DFT results

Crystal  Symmetry  Theory  Result
Eu4Cd2TlPb  No. 123  r2SCAN meta-GGA  Eu-5d N(E_F) per eV per Eu atom 0.34; Eu-4f N(E_F) per eV per Eu atom 0.40; Cd-4d N(E_F) per eV per Cd atom 0.005; Tl-6s N(E_F) per eV per Tl atom 0.031; Tl-6p N(E_F) per eV per Tl atom 0.75; Pb-6s N(E_F) per eV per Pb atom 0.031
LaY3B24  Cmmm  r2SCAN meta-GGA  La-5d N(E_F) per eV per La atom 0.21; La-4f N(E_F) per eV per La atom 0.16; Y-4d N(E_F) per eV per Y atom 0.37; B-2p N(E_F) per eV per B atom 0.055
Rh3PdSn2  Cmmm  r2SCAN meta-GGA  Rh-4d N(E_F) per eV per Rh atom 0.71; Pd-4d N(E_F) per eV per Pd atom 0.56; Sn-5s N(E_F) per eV per Sn atom 0.065; Sn-5p N(E_F) per eV per Sn atom 0.13
Co2CuSnGe  Pmma  r2SCAN meta-GGA  Co-3d N(E_F) per eV per Co atom 0.72; Cu-3d N(E_F) per eV per Cu atom 0.096; Sn-5s N(E_F) per eV per Sn atom 0.032; Sn-5p N(E_F) per eV per Sn atom 0.20; Ge-4s N(E_F) per eV per Ge atom 0.024; Ge-4p N(E_F) per eV per Ge atom 0.30